(110) tetragonal Bi2SnMg surface (I-42d, no. 122), film 11.9 angstroms in thickness by DFT-PBEsol -> specific surface energy 0.39 J/m^2
antifluorite Li$_6$CoO$_4$ by r2SCAN+U -> specific heat at constant volume at 298 K 1.20 J g⁻¹ K⁻¹